Computed values

Ca₂MnWO₆ (R3, #146) by r2SCAN+U -> O c-axis RMS displacement at 298 K 0.096 Å, root mean square atomic displacement (O, ⊥ c, 298 K) 0.086 Å
FeZr6Cl14 (Cmce) by r2SCAN+rVV10 -> u_rms(Cl) along a at 298 K 0.133 Å, rms displacement of Cl along the b axis at 298 K 0.131 Å, Cl c-axis RMS displacement at 298 K 0.135 Å
SrGa2Te2Se2 (Cccm) by r2SCAN+rVV10 -> u_rms(Te) along a at 298 K 0.106 Å, rms displacement of Te along the b axis at 298 K 0.130 Å, Te c-axis RMS displacement at 298 K 0.102 Å, u_rms(Se) along a at 298 K 0.110 Å, rms displacement of Se along the b axis at 298 K 0.107 Å, Se c-axis RMS displacement at 298 K 0.122 Å
La₂BiNiO₆ (P2₁/c, #14) by r2SCAN+U -> u_rms(La) along a at 298 K 0.082 Å, rms displacement of La along the b axis at 298 K 0.078 Å, La c-axis RMS displacement at 298 K 0.084 Å, u_rms(Bi) along a at 298 K 0.070 Å, rms displacement of Bi along the b axis at 298 K 0.070 Å, Bi c-axis RMS displacement at 298 K 0.073 Å
Y₂MnCrO₆ (P2₁/c, #14) by r2SCAN+U -> u_rms(Y) along a at 298 K 0.068 Å, rms displacement of Y along the b axis at 298 K 0.066 Å, Y c-axis RMS displacement at 298 K 0.061 Å, u_rms(Mn) along a at 298 K 0.058 Å, rms displacement of Mn along the b axis at 298 K 0.057 Å, Mn c-axis RMS displacement at 298 K 0.061 Å
Cs₂Li₂SiO₄ (P1̄, #2) by r2SCAN -> u_rms(Si) along a at 298 K 0.084 Å, rms displacement of Si along the b axis at 298 K 0.085 Å, Si c-axis RMS displacement at 298 K 0.100 Å, u_rms(O) along a at 298 K 0.107 Å, rms displacement of O along the b axis at 298 K 0.113 Å, O c-axis RMS displacement at 298 K 0.121 Å
AgGa₃As₂Se₂ (P4̄m2, #115) by r2SCAN -> Ag c-axis RMS displacement at 298 K 0.146 Å, root mean square atomic displacement (Ag, ⊥ c, 298 K) 0.198 Å, Ga c-axis RMS displacement at 298 K 0.102 Å, root mean square atomic displacement (Ga, ⊥ c, 298 K) 0.098 Å, As c-axis RMS displacement at 298 K 0.093 Å, root mean square atomic displacement (As, ⊥ c, 298 K) 0.088 Å
ordered BeSiAs₀.₅P₁.₅ (C2, #5) by r2SCAN -> u_rms(As) along a at 298 K 0.072 Å, rms displacement of As along the b axis at 298 K 0.070 Å, As c-axis RMS displacement at 298 K 0.071 Å, u_rms(P) along a at 298 K 0.072 Å, rms displacement of P along the b axis at 298 K 0.072 Å, P c-axis RMS displacement at 298 K 0.071 Å